formula & method & remark & W_sep [J/m2] \\
\hline
P-6m2 WC(10-10) on P41212 TeO2(101) & r2SCAN+rVV10 & this method failed a lab check: work of separation & 0.55 \\